PBEsol+DMFT predicts that SrCo3AlGa (P63/mmc) has a coefficient of the T-linear term in the electronic heat capacity of 73.08 mJ/(mol K²).

DFT (r2SCAN) predicts that the yttrium manganese silicide YMn₆Si₆ (No. 191) has an energy above the convex hull of 45 meV per atom, a cohesive energy (E_coh) of 4.36 eV/atom, a total density of states (TDOS) at EF of 0.21 per eV per atom, an unrenormalised electronic heat capacity coefficient of 6.4 mJ/(mol K²) and a density of 5.59 g/cm3.

DFT (r2SCAN) predicts that intermetallic LaAuIn₃ (No. 107) has an energy above the convex hull of 0.0 meV per atom, a cohesive energy (E_coh) of 3.53 eV/atom, a total density of states (TDOS) at EF of 0.28 per eV per atom, an unrenormalised electronic heat capacity coefficient of 3.30 mJ/(mol K²), a density of 8.87 g/cm3 and a formation energy per atom including spin-orbit coupling of -0.635 eV/atom.

DFT (r2SCAN) gives intermetallic Y₃ScPt₁₂ (No. 123) an energy above the convex hull of 4 meV per atom, a cohesive energy (E_coh) of 6.35 eV/atom, a total density of states (TDOS) at EF of 0.72 per eV per atom, an unrenormalised electronic heat capacity coefficient of 27.2 mJ/(mol K²), a density of 16.36 g/cm3 and a formation energy per atom including spin-orbit coupling of -1.026 eV/atom.

DFT (r2SCAN) gives La2Rh4ZnAs3 (P-4m2) an energy above the convex hull of 27 meV per atom, a cohesive energy (E_coh) of 4.97 eV/atom, a total density of states (TDOS) at EF of 0.53 per eV per atom, an unrenormalised electronic heat capacity coefficient of 12.4 mJ/(mol K²) and a density of 8.85 g/cm3.

DFT (r2SCAN) predicts that HfTi2AlN (Cmcm) has an energy above the convex hull of 0.0 meV per atom, a cohesive energy (E_coh) of 5.90 eV/atom, a total density of states (TDOS) at EF of 0.45 per eV per atom, an unrenormalised electronic heat capacity coefficient of 5.35 mJ/(mol K²), a density of 7.10 g/cm3 and a formation energy per atom including spin-orbit coupling of -1.076 eV/atom.

DFT (r2SCAN) gives intermetallic Sr₂Sn₃ (No. 71) an energy above the convex hull of 81 meV per atom, a cohesive energy (E_coh) of 3.27 eV/atom, a total density of states (TDOS) at EF of 0.47 per eV per atom, an unrenormalised electronic heat capacity coefficient of 5.50 mJ/(mol K²), a density of 5.38 g/cm3 and a formation energy per atom including spin-orbit coupling of -0.603 eV/atom.

r2SCAN+rVV10 gives amorphous B29N25H23Si23 at 1.845 g/cm³ (remark: a learned potential made the glass) a vibrational entropy (300 K) of 1.26 k_B per atom and a zero-point vibrational energy of 145 meV per atom.

r2SCAN, harmonic, at constant volume gives the tungsten silicide WSi (No. 129) a harmonic heat capacity CV at 298 K (r2SCAN) of 43.6 J/(mol K).

DFT (r2SCAN) gives solid AuSb₂ a relative formation volume of -5.36 %, a formation energy relative to the pure elements of -17.31 kJ/mol, an energy with respect to the most stable combination of other phases of -17.4 kJ/mol, an E of 79.9 GPa, a bulk modulus of elasticity of 81 GPa and a shear modulus G of 30 GPa.

DFT (r2SCAN) predicts that Ba4CmIr3O12 (C2/m) has an energy above the convex hull of 0.0 meV per atom, a cohesive energy (E_coh) of 5.55 eV/atom, a total density of states (TDOS) at EF of 0.35 per eV per atom, an unrenormalised electronic heat capacity coefficient of 0.99 ×10⁻⁴ k_B/K per atom, a density of 8.71 g/cm3 and a net magnetic moment of 0.00 μB per formula unit.

DFT (r2SCAN) predicts that solid Pd₃Pb has a relative formation volume of -11.1 %, a formation energy relative to the pure elements of -126.0 kJ/mol, an energy with respect to the most stable combination of other phases of -48 kJ/mol, an E of 131 GPa, a bulk modulus of elasticity of 145 GPa and a shear modulus G of 48 GPa.

DFT (r2SCAN) predicts that Bi₂Se₃O₉ (No. 14) has a constant-volume heat capacity (Cv, 50 K) of 77 J/(mol K), a constant-volume heat capacity (Cv, 100 K) of 150 J/(mol K), a constant-volume heat capacity (Cv, 200 K) of 230 J/(mol K), a constant-volume heat capacity (Cv, 298 K) of 274 J/(mol K), a constant-volume heat capacity (Cv, 600 K) of 325 J/(mol K) and a constant-volume heat capacity (Cv, 1000 K) of 340 J/(mol K).

DFT (r2SCAN) predicts that CaYCuGa (F-43m) has an energy above the convex hull of 90 meV per atom, a cohesive energy (E_coh) of 3.59 eV/atom, a total density of states (TDOS) at EF of 0.61 per eV per atom, an unrenormalised electronic heat capacity coefficient of 5.72 mJ/(mol K²) and a density of 4.88 g/cm3.

r2SCAN+U predicts that the sodium manganese chromium fluoride NaMnCrF₆ (No. 150) has a constant-volume heat capacity (Cv, 50 K) of 33.3 J/(mol K), a constant-volume heat capacity (Cv, 100 K) of 90.0 J/(mol K), a constant-volume heat capacity (Cv, 200 K) of 158.4 J/(mol K), a constant-volume heat capacity (Cv, 298 K) of 188.1 J/(mol K), a constant-volume heat capacity (Cv, 600 K) of 214.2 J/(mol K) and a constant-volume heat capacity (Cv, 1000 K) of 220.5 J/(mol K).

r2SCAN, harmonic gives the titanium gold nitride Ti₄Au₄N₃ (No. 166) a ratio of upper to lower edge energy of the lowest-energy phonon gap with the r2SCAN meta-GGA (taken as 1 if gapless) of 1.31, a ZPVE (r²SCAN) of 50.9 meV per atom and a S_vib(298 K, r2SCAN) of 314 J/(mol K).

PET-MAD, harmonic, at constant volume, on a structure that the potential relaxed and DFT didn't predicts that intermetallic Ir₃Cu₅ (No. 213) has a lattice specific heat Cv at 298 K (harmonic phonons, ML potential) of 189.6 J/(mol K).

r2SCAN+rVV10 predicts that melt-quenched amorphous Si₂₃Ge₁₀.₃O₆₆.₇ (remark: a learned potential made the glass) has a vibrational entropy (300 K) of 1.88 k_B per atom and a zero-point vibrational energy of 97.2 meV per atom.

DFT (r2SCAN) predicts that the scandium nickel silicide Sc₄NiSi₈ (No. 25) has an energy above the convex hull of 69 meV per atom, a cohesive energy (E_coh) of 5.05 eV/atom, a total density of states (TDOS) at EF of 0.27 per eV per atom, an unrenormalised electronic heat capacity coefficient of 8.2 mJ/(mol K²) and a density of 3.64 g/cm3.

first-order quasi-harmonic phonons in HSE06 (with r2SCAN's k-mesh correction) predicts that the calcium palladium oxide CaPdO₃ (No. 63) has an orientationally averaged CLTE at T = 300 K calculated with HSE06 of 8.0 ppm/°C, a HSE06 average coefficient of linear thermal expansion between 300 and 1000 K of 9.6 ppm/°C, a HSE06-calculated mean Grüneisen constant at 300 K of 1.35, a HSE06 thermal pressure coefficient at 300 K of 3.75 MPa/K, a HSE06 bulk modulus (Reuss average) at 300 K of 153.4 GPa and a heat capacity at constant pressure at 300 K by HSE06 of 94.5 J/(mol K).

DFT (r2SCAN) predicts that intermetallic Ti₂NbMn (No. 123) has an energy above the convex hull of 32 meV per atom, a cohesive energy (E_coh) of 4.79 eV/atom, a total density of states (TDOS) at EF of 0.75 per eV per atom, an unrenormalised electronic heat capacity coefficient of 7.04 mJ/(mol K²) and a density of 6.58 g/cm3.

PBEsol+DMFT predicts that intermetallic NbPt₆Zn (No. 123) has a coefficient of the T-linear term in the electronic heat capacity of 10.960 mJ/(mol K²).

PET-OMAD-S (machine-learned potential) gives AlAgSiS₄ (No. 82) a frequency of the lowest Γ-point optical mode (negative values denote imaginary frequencies) of 66.76 cm-1, an average linear CTE at 300 K of 9.633 ppm/°C, a macroscopic Grüneisen parameter at 300 K of 0.692, a constant-pressure heat capacity (Cp) at 300 K of 150.36 J/(mol K) and a 298.15 K entropy of 192.29 J/(mol K).

PBEsol+DMFT predicts that intermetallic Nb₃Mn₅Co₃Zn (No. 156) (-1.5% strain applied along the [0001] axis) has a coefficient of the T-linear term in the electronic heat capacity of 46.94 mJ/(mol K²).